First-principles data

La8PdAl2 (C2/m); r²SCAN; electrons per atom (filled shells, La 5d): 2.3; band centre from the Fermi level (filled shells, La 5d): -1.28 eV; electrons per atom (filled shells, La 4f): 0.1; band centre from the Fermi level (filled shells, La 4f): -0.97 eV; electrons per atom (filled shells, Pd 4d): 9.2; band centre from the Fermi level (filled shells, Pd 4d): -3.50 eV
LiRbS (P4/nmm); r²SCAN; electron Frohlich coupling: 1.92; electron polaron binding: 67 meV; electron polaron mass: 0.51 m_e; hole Frohlich coupling: 4.12; hole polaron binding: 146 meV; hole polaron mass: 5.1 m_e
GeS<sub>4</sub>Sc<sub>2</sub> (Pnma), (001)-oriented surface, terminated by S over Ge, from the bulk band edges; r²SCAN; surface ionization energy: 5.89 eV
SrZnSbI (R-3m); r2SCAN+rVV10; volume: 33.1 Å³ per atom